H at an interstitial site in ZnS (zinc sulfide) (P3m1) was studied in r²SCAN with HSE06 band edges, where its transition level above valence band (+1/-1) equals 2.15 eV and its transition level below conduction band (+1/-1) equals 1.23 eV.
Within r²SCAN with HSE06 band edges, S on Zn's site in Y2ZnS4 (Pnma) is found to have a transition level above valence band (+2/+1) of 0.75 eV, a transition level below conduction band (+2/+1) of 2.63 eV, a transition level above valence band (+1/0) of 0.98 eV, a transition level below conduction band (+1/0) of 2.41 eV, a transition level above valence band (0/-1) of 1.30 eV and a transition level below conduction band (0/-1) of 2.09 eV.
Cl replacing O in β-bismuth oxide (8e Wyckoff site, (x, y, z) = (0.18, 0.21, 0.55)) was studied in r²SCAN with HSE06 band edges, where its transition level above valence band (+1/0) equals 2.67 eV and its transition level below conduction band (+1/0) equals 0.00 eV.
A missing As atom in CuAu-I AlInAs2 was studied in r²SCAN+rVV10 with HSE06 band edges (remark: further charges may be stable), where its transition level above valence band (+1/-1) equals 1.07 eV and its transition level below conduction band (+1/-1) equals 0.46 eV.
H at an interstitial site in ZnSr2P2 (Ibam) was studied in HSE06, where its transition level above valence band (+1/-1) equals 0.92 eV and its transition level below conduction band (+1/-1) equals 0.48 eV.
Within DD-RSH-CAM, a missing As atom in chalcopyrite magnesium germanium arsenide is found to have a transition level above valence band (0/-1) of 0.78 eV and a transition level below conduction band (0/-1) of 0.94 eV.
Within r²SCAN+rVV10 with HSE06 band edges, O replacing Cl in C8H14ClGaN6S2 (P-1) is found to have a transition level above valence band (0/-1) of 0.72 eV and a transition level below conduction band (0/-1) of 1.56 eV.
Within PBE0, a pair made of Hf replacing Y and a missing O atom in cubic yttrium oxide (Ia-3) is found to have a transition level above valence band (+3/+2) of 3.26 eV, a transition level above valence band (+2/+1) of 4.17 eV, a transition level above valence band (+1/0) of 5.45 eV, a transition level above valence band (0/-1) of 5.73 eV and a transition level above valence band (-1/-2) of 5.94 eV.
Zr replacing Sc in WScN3 (R3c) was studied in r²SCAN with HSE06 band edges (remark: further charges may be stable), where its transition level above valence band (+1/0) equals 2.44 eV and its transition level below conduction band (+1/0) equals 0.00 eV.
Mo replacing vanadium in V8BaO21 (P-1) (Wyckoff position 2i (0.46, 0.18, 0.08)) was studied in r²SCAN with HSE06 band edges (remark: further charges may be stable), where its transition level above valence band (+1/0) equals 2.25 eV.
N replacing O in MgBaO2 (Cmcm) (direct coordinates 0 0.69 0.25, Wyckoff symbol 4c) was studied in r²SCAN with HSE06 band edges, where its transition level above valence band (+1/0) equals 1.30 eV, its transition level below conduction band (+1/0) equals 3.38 eV, its transition level above valence band (0/-1) equals 2.59 eV and its transition level below conduction band (0/-1) equals 2.09 eV.
Within HSE06, N replacing O in WLa6O12 (R-3) (Wyck. 18f, x/a = 0.04, y/b = 0.86, z/c = 0.89) is found to have a transition level above valence band (+3/+2) of 0.80 eV and a transition level below conduction band (+3/+2) of 3.77 eV.